Computed values

Calculations on Pd₅InSi (P4/mmm, No. 123) with r²SCAN yield a mean interband ε2 from 800 to 2500 nm of 28.
Calculations on MoIrZn (P4mm) with r²SCAN yield a mean interband ε2 from 800 to 2500 nm of 35.
With r²SCAN, we obtain for Ca₂TiPt₄Ge₃ (P-4m2, No. 115) a mean interband ε2 from 800 to 2500 nm of 27.
Calculations on Pd₅Pt₂Au₅ (C2/m, No. 12) with r²SCAN yield a mean interband ε2 from 800 to 2500 nm of 41.
With r²SCAN+rVV10, we obtain for Y2InSe (Cmcm) a mean interband ε2 from 800 to 2500 nm of 25.
Calculations on La₂Pd₃PtSb₄ (P-4m2, No. 115) with r²SCAN yield a mean interband ε2 from 800 to 2500 nm of 31.
With r²SCAN, we obtain for Y₄BSe₂S (I-4m2, No. 119) a mean interband ε2 from 800 to 2500 nm of 12.
With r²SCAN, we obtain for Hf3NbB4 (Amm2) a mean interband ε2 from 800 to 2500 nm of 14.
Calculations on Sr₄Ge₅Si₂ (P2/m, No. 10) with r²SCAN yield a mean interband ε2 from 800 to 2500 nm of 28.
With r²SCAN, we obtain for tetragonal MoSi₂ a mean interband ε2 from 800 to 2500 nm of 4.1.
With r²SCAN, we obtain for Cu₄Ag (P4/nmm, No. 129) a mean interband ε2 from 800 to 2500 nm of 6.9.
Calculations on Sc₃OsO (Cmcm, No. 63) with r²SCAN yield a mean interband ε2 from 800 to 2500 nm of 23.